{"formula": "HgMgTe2(110) surface", "sg": "I-42d, tetragonal", "case": "slab: large", "xc": "the study of adsorption in HSE06 (starting from r²SCAN+rVV10's structures)", "energy of adsorption of CO from the Heyd–Scuseria–Ernzerhof (HSE06) functional [eV]": -0.35}